Simulation summary

DFT-r2SCAN run on film of Er5Si3 on Si(100), with Y segregation finished: interface energy per unit area = 0.34 J/m2
DFT-r2SCAN run on TiZn3 on 6H-SiC(0001) finished: interface energy per unit area = 1.41 J/m2